DFT results

r²SCAN run on GeS2 in Cmc21, orthorhombic finished: mass per unit volume = 3.11 g/cc, formation energy ΔE_cp relative to the most competing phases = 38 meV atom⁻¹, E_coh = 3.63 eV per atom; vs observed: GeS2 (phase not stated): density = 2.9 g/cm³, cohesive energy = 3.63 eV per atom (heats of formation)
r²SCAN run on Cs5Mn2O6 in C2/m finished: mass per unit volume = 4.58 g/cc, E_coh = 3.77 eV per atom
r²SCAN run on Y2Bi in I4/mmm, tetragonal, non-spin-polarized finished: mass per unit volume = 7.27 g/cc, E_coh = 4.23 eV per atom, Fermi-level density of states = 1.26 per eV per atom
r²SCAN run on Mg4CdIn in P4/mmm, tetragonal finished: mass per unit volume = 4.04 g/cc, E_coh = 1.79 eV per atom, Fermi-level density of states = 0.35 per eV per atom